DFT results

In4 Rh1 Y1 (space group Cmcm, No. 63)
functional: r²SCAN
unscreened plasma energy of the conduction electrons: 4.51 eV
lowest principal unscreened plasma frequency: 3.49 eV
lowest plasmon excitation energy: 12.26 eV
plasmonic FOM (−Re ε/Im ε) at 633 nm: 0.11
solar-weighted absorptance of an optically thick sample: 38 %
T_lum (film thickness 10 nm): 20 %

Ba1 Bi1 Rh1 Sb1 (space group Cmcm, No. 63)
functional: r2SCAN+rVV10
unscreened plasma energy of the conduction electrons: 3.66 eV
lowest principal unscreened plasma frequency: 2.74 eV
lowest plasmon excitation energy: 11.77 eV
solar-weighted absorptance of an optically thick sample: 48 %
T_lum (film thickness 10 nm): 31 %
hyperbolic bandwidth: 0.00 eV

Ac1 Os2 Si2 (space group I4/mmm, No. 139)
functional: r²SCAN
unscreened plasma energy of the conduction electrons: 4.02 eV
lowest principal unscreened plasma frequency: 3.24 eV
lowest plasmon excitation energy: 15.36 eV
solar-weighted absorptance of an optically thick sample: 53 %
T_lum (film thickness 10 nm): 39 %
hyperbolic bandwidth: 0.00 eV

S8 Sc1 Zr4 (space group R-3m, No. 166)
functional: r²SCAN
unscreened plasma energy of the conduction electrons: 3.51 eV
lowest principal unscreened plasma frequency: 2.49 eV
lowest plasmon excitation energy: 1.48 eV
above-plasmon transparency window width: 0.00 eV
solar-weighted absorptance of an optically thick sample: 64 %
T_lum (film thickness 10 nm): 70 %

Cu2 In7 Sr3 (space group R-3m, No. 166)
functional: r²SCAN
unscreened plasma energy of the conduction electrons: 5.00 eV
lowest principal unscreened plasma frequency: 4.25 eV
lowest plasmon excitation energy: 11.22 eV
plasmonic FOM (−Re ε/Im ε) at 633 nm: 0.66
solar-weighted absorptance of an optically thick sample: 31 %
T_lum (film thickness 10 nm): 26 %

In1 Ru2 Ti1 (space group P4/mmm, No. 123)
functional: r²SCAN
unscreened plasma energy of the conduction electrons: 4.30 eV
lowest principal unscreened plasma frequency: 2.71 eV
lowest plasmon excitation energy: 14.25 eV
solar-weighted absorptance of an optically thick sample: 46 %
T_lum (film thickness 10 nm): 16 %
hyperbolic bandwidth: 0.28 eV

As3 Ca2 Ir4 Zn1 (space group P-4m2, No. 115)
functional: r²SCAN
unscreened plasma energy of the conduction electrons: 3.38 eV
lowest principal unscreened plasma frequency: 2.87 eV
lowest plasmon excitation energy: 18.74 eV
solar-weighted absorptance of an optically thick sample: 45 %
T_lum (film thickness 10 nm): 26 %
hyperbolic bandwidth: 0.00 eV

N3 Nb2 (space group Pnma, No. 62)
functional: r²SCAN
unscreened plasma energy of the conduction electrons: 2.62 eV
lowest principal unscreened plasma frequency: 1.67 eV
lowest plasmon excitation energy: 13.81 eV
solar-weighted absorptance of an optically thick sample: 61 %
T_lum (film thickness 10 nm): 35 %
hyperbolic bandwidth: 0.00 eV

NbPt8Zn2 (space group C2/m)
functional: r²SCAN
unscreened plasma energy of the conduction electrons: 3.08 eV
lowest principal unscreened plasma frequency: 2.76 eV
solar-weighted absorptance of an optically thick sample: 37 %
T_lum (film thickness 10 nm): 13 %
hyperbolic bandwidth: 0.00 eV
mean ε2 over 800–2500 nm (interband only, no Drude term): 52

Ag1 Al12 Y4 (space group Im-3m, No. 229)
functional: r²SCAN
unscreened plasma energy of the conduction electrons: 3.58 eV
lowest plasmon excitation energy: 14.55 eV
plasmonic FOM (−Re ε/Im ε) at 633 nm: 0.08
solar-weighted absorptance of an optically thick sample: 36 %
T_lum (film thickness 10 nm): 16 %
mean ε2 over 800–2500 nm (interband only, no Drude term): 44

Al3 Hf3 Ir1 Pd2 (space group P-62m, No. 189)
functional: r²SCAN
unscreened plasma energy of the conduction electrons: 3.73 eV
lowest principal unscreened plasma frequency: 2.32 eV
lowest plasmon excitation energy: 8.45 eV
solar-weighted absorptance of an optically thick sample: 45 %
T_lum (film thickness 10 nm): 22 %
hyperbolic bandwidth: 0.00 eV

Y3Rh8Cu (space group R3m)
functional: r²SCAN
unscreened plasma energy of the conduction electrons: 4.07 eV
lowest principal unscreened plasma frequency: 3.80 eV
lowest plasmon excitation energy: 10.06 eV
plasmonic FOM (−Re ε/Im ε) at 633 nm: 0.40
solar-weighted absorptance of an optically thick sample: 32 %
T_lum (film thickness 10 nm): 18 %